When Cu (111)/ML ZrS2 is calculated with r²SCAN+rVV10, the ideal work of separation (unrelaxed) is 1.13 J m-2, the equilibrium interlayer distance deq is 2.18 Å, the work function Φ of the contact is 4.91 eV and the vacuum level shift on adding the 2D layer is 0.297 eV.
We ran r²SCAN+rVV10 on Sn (100)/ML MoSSe (S side down) and found that its ideal work of separation (unrelaxed) is 0.437 J m-2, its equilibrium interlayer distance deq is 3.21 Å, its work function Φ of the contact is 4.22 eV and its vacuum level shift on adding the 2D layer is -0.150 eV.
When V (100)/ML WSe2 is calculated with r²SCAN+rVV10 (remark: the sheet didn't stay whole), the ideal work of separation (unrelaxed) is 1.955 J m-2, the equilibrium interlayer distance deq is 2.334 Å, the work function Φ of the contact is 3.888 eV and the vacuum level shift on adding the 2D layer is 0.324 eV.
We ran r²SCAN+rVV10 on NbS2/ML arsenene and found that its ideal work of separation (unrelaxed) is 0.299 J m-2, its equilibrium interlayer distance deq is 3.218 Å, its work function Φ of the contact is 6.268 eV and its vacuum level shift on adding the 2D layer is -0.818 eV.
We ran r²SCAN+rVV10 on Ti (0001)/ML PtSe2 (remark: the sheet didn't stay whole) and found that its ideal work of separation (unrelaxed) is 4.626 J m-2, its equilibrium interlayer distance deq is 1.954 Å, its work function Φ of the contact is 4.628 eV and its vacuum level shift on adding the 2D layer is 0.637 eV.
When monolayer PdSe2 on Au(110) is calculated with r²SCAN+rVV10, the ideal work of separation (unrelaxed) is 1.01 J m-2, the equilibrium interlayer distance deq is 2.08 Å, the work function Φ of the contact is 5.00 eV and the vacuum level shift on adding the 2D layer is -0.260 eV.
When ZrN (100)/ML HfSe2 is calculated with r²SCAN+rVV10, the ideal work of separation (unrelaxed) is 1.48 J m-2, the equilibrium interlayer distance deq is 2.82 Å, the work function Φ of the contact is 2.20 eV and the vacuum level shift on adding the 2D layer is 2.54 eV.
We ran r²SCAN+rVV10 on VTe2/ML Bi2Te3 and found that its ideal work of separation (unrelaxed) is 0.264 J m-2, its equilibrium interlayer distance deq is 3.611 Å and its work function Φ of the contact is 4.824 eV.